Simulation summary

With r²SCAN, we obtain for RbTlF<sub>2</sub> (space group Pmc2<sub>1</sub>) a 4p orbital population per Rb atom (occupied states) of 5.9, a band center ε_4p − E<sub>VBM</sub> of occupied Rb states of -9.32 eV, a 6s orbital population per Tl atom (occupied states) of 1.8, a band center ε_6s − E<sub>VBM</sub> of occupied Tl states of -3.04 eV, a 6p orbital population per Tl atom (occupied states) of 0.6 and a band center ε_6p − E<sub>VBM</sub> of occupied Tl states of -2.92 eV.
With r²SCAN, we obtain for Hf2V4Ga3C3 (space group C2/c) a 5d orbital population per Hf atom (occupied states) of 3.0, a 3d orbital population per V atom (occupied states) of 3.9, an occupied V 3d band center relative to the Fermi level of -2.64 eV, a 4s orbital population per Ga atom (occupied states) of 1.0, an occupied Ga 4s band center relative to the Fermi level of -7.32 eV and a 4p orbital population per Ga atom (occupied states) of 2.4.
Calculations on Cu<sub>2</sub>CoSnS<sub>4</sub> (copper cobalt tin sulphide) (space group I-42m) with r²SCAN yield a 5p orbital population per Sn atom (occupied states) of 2.0, a 3p orbital population per S atom (occupied states) of 4.8 and a band center ε_3p − E<sub>VBM</sub> of occupied S states of -4.19 eV.
Calculations on Tl2AgNp2Se6 (space group P-1) with r²SCAN+rVV10 yield a 6s orbital population per Tl atom (occupied states) of 1.9, an occupied Tl 6s band center relative to the Fermi level of -4.32 eV, a 6p orbital population per Tl atom (occupied states) of 1.0, a 4d orbital population per Ag atom (occupied states) of 9.7, an occupied Ag 4d band center relative to the Fermi level of -3.75 eV and a 6d orbital population per Np atom (occupied states) of 2.3.
With r²SCAN, we obtain for Ti6Ni5Pd (space group C2/m) a 3d orbital population per Ti atom (occupied states) of 2.9, an occupied Ti 3d band center relative to the Fermi level of -2.13 eV, a 3d orbital population per Ni atom (occupied states) of 8.8, an occupied Ni 3d band center relative to the Fermi level of -2.47 eV, a 4d orbital population per Pd atom (occupied states) of 9.2 and an occupied Pd 4d band center relative to the Fermi level of -4.28 eV.
With r²SCAN, we obtain for ScZrRhZn (space group P4mm) a 3d orbital population per Zn atom (occupied states) of 9.9 and an occupied Zn 3d band center relative to the Fermi level of -7.23 eV.
With r²SCAN, we obtain for potassium platinum uranium sulfide (K₂Pt₃US₆) (space group Fmmm) a 3p orbital population per K atom (occupied states) of 6.0, a band center ε_3p − E<sub>VBM</sub> of occupied K states of -14.45 eV, a 5d orbital population per Pt atom (occupied states) of 8.6, a band center ε_5d − E<sub>VBM</sub> of occupied Pt states of -3.36 eV, a 6d orbital population per U atom (occupied states) of 2.5 and a 5f orbital population per U atom (occupied states) of 2.8.
Calculations on AuZnSn₂ intermetallic (space group R3m) with r²SCAN yield a 5p orbital population per Sn atom (occupied states) of 2.7 and an occupied Sn 5p band center relative to the Fermi level of -2.97 eV.
Calculations on Cr<sub>2</sub>Rh<sub>9</sub>Pt (space group P-1) with r²SCAN yield a 3d orbital population per Cr atom (occupied states) of 4.9, an occupied Cr 3d band center relative to the Fermi level of -2.20 eV, a 4d orbital population per Rh atom (occupied states) of 8.2, an occupied Rh 4d band center relative to the Fermi level of -3.04 eV, a 5d orbital population per Pt atom (occupied states) of 8.8 and an occupied Pt 5d band center relative to the Fermi level of -4.00 eV.
Calculations on Hf<sub>3</sub>PdAu<sub>2</sub>Al<sub>3</sub> (space group P-62m) with r²SCAN yield a 5d orbital population per Hf atom (occupied states) of 3.0, an occupied Hf 5d band center relative to the Fermi level of -2.50 eV, a 4d orbital population per Pd atom (occupied states) of 9.2, an occupied Pd 4d band center relative to the Fermi level of -4.42 eV, a 5d orbital population per Au atom (occupied states) of 9.4 and an occupied Au 5d band center relative to the Fermi level of -5.92 eV.
Calculations on TiHg (space group P4/mmm) with r²SCAN yield a 3d orbital population per Ti atom (occupied states) of 3.1, an occupied Ti 3d band center relative to the Fermi level of -1.37 eV, a 5d orbital population per Hg atom (occupied states) of 9.9 and an occupied Hg 5d band center relative to the Fermi level of -7.88 eV.
Calculations on DyIrSi<sub>3</sub> (space group I4mm) with r²SCAN yield a 5d orbital population per Dy atom (occupied states) of 2.2, an occupied Dy 5d band center relative to the Fermi level of -3.58 eV, a 5d orbital population per Ir atom (occupied states) of 8.1, an occupied Ir 5d band center relative to the Fermi level of -4.17 eV, a 3p orbital population per Si atom (occupied states) of 2.7 and an occupied Si 3p band center relative to the Fermi level of -4.57 eV.
Calculations on monazite-type cerous phosphate with r²SCAN+U yield a 2p orbital population per O atom (occupied states) of 4.9 and a band center ε_2p − E<sub>VBM</sub> of occupied O states of -4.90 eV.
With r²SCAN+rVV10, we obtain for Ca3PtSb2 (space group Pnma) a 5d orbital population per Pt atom (occupied states) of 9.4, a band center ε_5d − E<sub>VBM</sub> of occupied Pt states of -3.25 eV, a 5s orbital population per Sb atom (occupied states) of 1.7, a band center ε_5s − E<sub>VBM</sub> of occupied Sb states of -9.58 eV, a 5p orbital population per Sb atom (occupied states) of 4.6 and a band center ε_5p − E<sub>VBM</sub> of occupied Sb states of -2.54 eV.
With r²SCAN, we obtain for Y<sub>2</sub>GeS<sub>5</sub> (space group P2<sub>1</sub>/c) a 4d orbital population per Y atom (occupied states) of 1.7, a 4s orbital population per Ge atom (occupied states) of 1.2, a band center ε_4s − E<sub>VBM</sub> of occupied Ge states of -10.08 eV, a 4p orbital population per Ge atom (occupied states) of 2.2, a 3p orbital population per S atom (occupied states) of 4.7 and a band center ε_3p − E<sub>VBM</sub> of occupied S states of -2.25 eV.
Calculations on Hf3RuZn2 (space group P4/mmm) with r²SCAN yield a 5d orbital population per Hf atom (occupied states) of 3.3, an occupied Hf 5d band center relative to the Fermi level of -2.42 eV, a 4d orbital population per Ru atom (occupied states) of 7.3, an occupied Ru 4d band center relative to the Fermi level of -3.10 eV, a 3d orbital population per Zn atom (occupied states) of 9.9 and an occupied Zn 3d band center relative to the Fermi level of -7.52 eV.
Calculations on La<sub>3</sub>MnCo<sub>8</sub> (space group R3m) with r²SCAN yield a 3d orbital population per Co atom (occupied states) of 7.8 and an occupied Co 3d band center relative to the Fermi level of -2.32 eV.
Calculations on CsRb2CaF5 (space group Immm) with r²SCAN yield a 5p orbital population per Cs atom (occupied states) of 5.9, a band center ε_5p − E<sub>VBM</sub> of occupied Cs states of -5.06 eV, a 4p orbital population per Rb atom (occupied states) of 6.0, a band center ε_4p − E<sub>VBM</sub> of occupied Rb states of -7.25 eV, a 2p orbital population per F atom (occupied states) of 5.8 and a band center ε_2p − E<sub>VBM</sub> of occupied F states of -0.58 eV.
Calculations on La<sub>3</sub>CuN (space group Pnma) with r²SCAN yield a 2p orbital population per N atom (occupied states) of 3.9 and an occupied N 2p band center relative to the Fermi level of -2.88 eV.
With r²SCAN, we obtain for Y<sub>9</sub>In<sub>3</sub>N<sub>2</sub> (space group P-3m1) a 4d orbital population per Y atom (occupied states) of 1.9, an occupied Y 4d band center relative to the Fermi level of -1.94 eV, a 5s orbital population per In atom (occupied states) of 1.1, an occupied In 5s band center relative to the Fermi level of -5.93 eV, a 5p orbital population per In atom (occupied states) of 2.6 and an occupied In 5p band center relative to the Fermi level of -1.84 eV.
With r²SCAN, we obtain for Y<sub>2</sub>ScPt<sub>2</sub>In<sub>3</sub> (space group Amm2) a 5s orbital population per In atom (occupied states) of 1.1, an occupied In 5s band center relative to the Fermi level of -5.77 eV, a 5p orbital population per In atom (occupied states) of 2.2 and an occupied In 5p band center relative to the Fermi level of -2.59 eV.
Calculations on HfZr<sub>2</sub>Pd<sub>9</sub> (space group P4/mmm) with r²SCAN yield a 5d orbital population per Hf atom (occupied states) of 2.7, an occupied Hf 5d band center relative to the Fermi level of -4.34 eV, a 4d orbital population per Zr atom (occupied states) of 2.8, an occupied Zr 4d band center relative to the Fermi level of -4.20 eV, a 4d orbital population per Pd atom (occupied states) of 9.2 and an occupied Pd 4d band center relative to the Fermi level of -4.33 eV.
Calculations on C<sub>14</sub>H<sub>10</sub>N<sub>4</sub>O<sub>6</sub>Zn (space group P-1) with r²SCAN+rVV10 yield a 2p orbital population per N atom (occupied states) of 3.5, a band center ε_2p − E<sub>VBM</sub> of occupied N states of -3.44 eV, a 1s orbital population per H atom (occupied states) of 0.6 and a band center ε_1s − E<sub>VBM</sub> of occupied H states of -6.19 eV.
With r²SCAN, we obtain for La2Ni4Ge3Sb (space group P-4m2) a 4s orbital population per Ge atom (occupied states) of 1.4, an occupied Ge 4s band center relative to the Fermi level of -8.80 eV, a 4p orbital population per Ge atom (occupied states) of 3.0, an occupied Ge 4p band center relative to the Fermi level of -3.13 eV, a 5s orbital population per Sb atom (occupied states) of 1.5 and an occupied Sb 5s band center relative to the Fermi level of -10.24 eV.